formula; symmetry; theory; remark; result
tetragonal Ba2FeSnO6; No. 123; DFT-LDA; other calculations of this phase find no net moment; total spin moment 3.69 μB/formula unit
monoclinic ScVWO7; No. 8; r²SCAN+rVV10; -; total magnetic moment per formula unit 0.00 μB
LiPt2Bi4; R-3m; optB86b-vdW; -; net magnetic moment per formula unit 0.00 μB
monoclinic Cd2VPO7; No. 4; r²SCAN; -; net magnetic moment per formula unit 0.00 μB
triclinic Li4Cu3FeF12; No. 2; PBE+U; another spin order may be lower; total spin moment 7.0 μB/formula unit
monoclinic La3Ni4Ga2; No. 12; r²SCAN; -; total spin moment per formula unit 0.00 μB
rhombohedral Gd2GaAlO6; No. 148; GGA-PBE; other calculations of this phase find no net moment; net magnetic moment per formula unit 14.0 μB
hexagonal ThIr2H2; No. 191; r²SCAN+rVV10; -; net magnetic moment per formula unit 0.00 μB
monoclinic SiS3; No. 8; r²SCAN+rVV10; -; net moment per formula unit 0.00 μB
tetragonal Rh2PtIn; No. 119; r²SCAN; -; net magnetic moment 1.2 μB/formula unit
Li4Co2OF7; Pc; r²SCAN+U; -; net moment 1.00 μB/formula unit
trigonal Li5Zn2P3; No. 156; r²SCAN; -; net moment per formula unit 0.00 μB
hexagonal BaAgAs; No. 194; HSEsol; -; total spin moment 0.00 μB per formula unit
BiSb3Te6; R3m; r²SCAN+rVV10; -; magnetic moment per formula unit 0.00 μB
orthorhombic CaAgBi; No. 62; r²SCAN; -; magnetic moment per formula unit 0.00 μB
cubic Zn2Ge3O8; No. 212; HSE; -; magnetic moment 0.00 μB per formula unit
orthorhombic TmCuO3; No. 62; r²SCAN+U+rVV10; 4f moments left out; net moment per formula unit 0.00 μB
K3IrO4; P2/c; r²SCAN; -; total magnetic moment 0.00 μB per formula unit
tetragonal MnFePt4Ga2; No. 123; DFT-LDA; -; net moment 7.22 μB per formula unit
monoclinic V4Os2BeGe; No. 6; r²SCAN; -; net moment 0.00 μB/formula unit
orthorhombic iron(II) telluride (FeTe); No. 67; r²SCAN+rVV10; -; total spin moment 0.00 μB per formula unit
Co6Ga2Al4ZnIn; C2/m; GGA-PBEsol; another spin order may be lower; magnetic moment per formula unit 1.51 μB
monoclinic Rb3Cu8S6; No. 12; r²SCAN; -; net moment 0.00 μB/formula unit
Ba7CaBi16O48; P-31m; r²SCAN; -; total spin moment per formula unit 0.00 μB
hexagonal NaSiBO4; No. 173; r²SCAN+rVV10; -; net moment 0.00 μB/formula unit
cubic Co3Ge; No. 221; r²SCAN+SOC; -; net magnetic moment 4.80 μB/formula unit
monoclinic Bi5Ir2O12; No. 12; r²SCAN; -; net magnetic moment per formula unit 0.00 μB
siderite (ferrous carbonate); -; r²SCAN+D3; "D3 may have made this false; in its own antiferromagnetic order"; net magnetic moment per formula unit 0.00 μB
rhombohedral TiInNi2O6; No. 146; MGGAC; another spin order may be lower; net moment 3.00 μB per formula unit
rhombohedral calcium imide (CaNH); No. 160; r²SCAN+rVV10; -; net magnetic moment per formula unit 0.00 μB
spinel cadmium chromium sulfide; -; LDA+U; -; total magnetic moment per formula unit 6.00 μB
tetragonal ThSiS; No. 139; r²SCAN; -; net moment per formula unit 0.00 μB